Compound; Symmetry; Theory; Result
CsCl-type LaIn; Pm-3m; vdW-DF3-opt2; volume 30 Å³ per atom
Ti2Au2AlTl; P-4m2; HSEsol+SOC; mean electron effective mass 0.64 electron masses